At the HSE06 level, La3RbO4F2 [P-3m1, no. 164] shows a magnetic moment of 0.00 μB/formula unit. At the PBE level, Cu4KSe3 [P4/mmm, no. 123] shows a magnetic moment of 0.00 μB/formula unit. According to r2SCAN, V2LiO2F3 [Cc, no. 9] (remark: other calculations of this phase find no net moment) has a magnetic moment of 4.0 μB/formula unit. According to PBE, CoTi6As4 [C2/m, no. 12] has a magnetic moment of 0.00 μB/formula unit.